Simulation summary

r2SCAN run on triclinic YbCdP2O7 (P-1, triclinic) finished: net magnetic moment = 0.13 μB per formula unit
PBE run on hexagonal Gd3Sc3Pd2Ge (P-62m, hexagonal) finished: net magnetic moment = 23.71 μB per formula unit
r2SCAN run on orthorhombic PbZnGeSe4 (I222, orthorhombic) finished: net magnetic moment = 0.00 μB per formula unit
r2SCAN run on Heusler MgNi2In finished: net magnetic moment = 0.00 μB per formula unit
r2SCAN run on Ni2AlZr2N5 (R3m) (remark: the magnetic order is undecided) finished: net magnetic moment = 4.0 μB per formula unit
r2SCAN run on orthorhombic La3Ni3Cu (Cmcm, orthorhombic) finished: net magnetic moment = 0.00 μB per formula unit
r2SCAN+rVV10 run on K2(N3)Cl (R-3m) finished: net magnetic moment = 0.00 μB per formula unit
r2SCAN run on tetragonal TiMn2Rh (P4mm, tetragonal) finished: net magnetic moment = 0.03 μB per formula unit
r2SCAN run on cubic Zr6GaSn (Pm-3, cubic) finished: net magnetic moment = 1.42 μB per formula unit
HSE06 run on wurtzite MnTe (P63mc) (remark: not the ground state) finished: net magnetic moment = 5.0 μB per formula unit
r2SCANh run on orthorhombic thorium sesquisulfide (Th2S3) (Pnma, orthorhombic) finished: net magnetic moment = 0.00 μB per formula unit
r2SCAN+rVV10 run on rhombohedral Rb3Ce3PaTe8 (R-3m, rhombohedral) finished: net magnetic moment = 4.00 μB per formula unit
PBEsol+SOC run on MgNi5 (P-62m) (remark: another spin order may be lower) finished: net magnetic moment = 1.91 μB per formula unit
PBEsol run on tetragonal TiCr2Ag9 (P4/mmm, tetragonal) (remark: another spin order may be lower) finished: net magnetic moment = 10.88 μB per formula unit
r2SCAN+U run on betaI-lithium cobalt silicate finished: net magnetic moment = 0.00 μB per formula unit
r2SCAN+rVV10 run on monoclinic Cd2Sb3Br (C2/c, monoclinic) finished: net magnetic moment = 0.00 μB per formula unit